Computed values

At the r²SCAN+rVV10 level, Tm3HoRb4Se8 (R-3m, rhombohedral) shows an energy of formation of -2.03 eV per atom.

According to r2SCAN, Pd5SnAs (P4/mmm) has an energy of formation of -0.48 eV per atom.

At the r²SCAN+rVV10 level, Y2Se (Cmcm, orthorhombic) shows an energy of formation of -1.35 eV per atom.

At the SCAN level, Al4CoRu3 (Cmmm, orthorhombic) (remark: doubtful: it includes the strain energy of another functional's geometry) shows an energy of formation of -0.81 eV per atom.

According to r²SCAN+rVV10, HgK2Po (Fm-3m, cubic) has an energy of formation of -0.81 eV per atom.

According to r2SCAN, SiB2 (C2/m, monoclinic) (no spin) has an energy of formation of 0.00 eV per atom.

According to r2SCAN, NbTa2ZrB4 (Pmm2, orthorhombic) has an energy of formation of -0.83 eV per atom.

At the MS2 level, rock-salt YbS (Fm-3m) shows an energy of formation of -2.28 eV per atom. When it is measured, the formation enthalpy is -97.9 kcal/mol (298 K).

According to r²SCAN+rVV10, Sn2PaK3Te6 (C2/m, monoclinic) has an energy of formation of -0.94 eV per atom.

According to r2SCAN, Ga3Zn4AgSr2 (P-4m2, tetragonal) has an energy of formation of -0.35 eV per atom.

At the r²SCAN+rVV10 level, Si3O2Cl8 (Pnma, orthorhombic) shows an energy of formation of -1.85 eV per atom.

According to HSE06, bismuth orthoborate (R-3c, rhombohedral) has an energy of formation of -1.84 eV per atom.

According to optB88-vdW, IrRuTi4Si4 (C2/m, monoclinic) has an energy of formation of -0.67 eV per atom.

At the WC level, Cu2Rh (Immm, orthorhombic) (remark: doubtful: it includes the strain energy of another functional's geometry) shows an energy of formation of 0.11 eV per atom.

According to LDA, TaB3 (R-3m, rhombohedral) (remark: doubtful: it includes the strain energy of another functional's geometry) has an energy of formation of -0.56 eV per atom.

According to r2SCAN, Bi2Ge3S6 (C2/m) has an energy of formation of -0.26 eV per atom.

At the r²SCAN+rVV10 level, LuRb2CsTe3 (C2/m, monoclinic) shows an energy of formation of -1.36 eV per atom.

At the HSE06 level, Ba2Co3S5 (Cmmm) (remark: not the ground state) shows an energy of formation of -1.18 eV per atom.

According to r²SCAN+U, Sc2MnGeO6 (R3, rhombohedral) has an energy of formation of -2.92 eV per atom.

According to r2SCAN, PS3F (Pc, monoclinic) (remark: doubtful: it includes the strain energy of another functional's geometry) has an energy of formation of -0.73 eV per atom.

At the r2SCAN level, RhNi2Ca4C5 (C2/m, monoclinic) shows an energy of formation of -0.28 eV per atom.

At the r2SCAN level, MoTa4C4 (I4/m, tetragonal) shows an energy of formation of -0.67 eV per atom.

According to r2SCAN, Sn4In7Ba3 (C2/m, monoclinic) has an energy of formation of -0.45 eV per atom.

According to r2SCAN, Sc4PtGa3 (Pmm2) has an energy of formation of -0.84 eV per atom.